F-43m GaSb(111)A on P-421m BaSe3(100) was studied in r2SCAN+rVV10, where its work of interfacial separation equals 1.20 J/m2, its shortest interatomic distance across the interface equals 2.38 Å and its interface dipole potential equals -0.646 eV.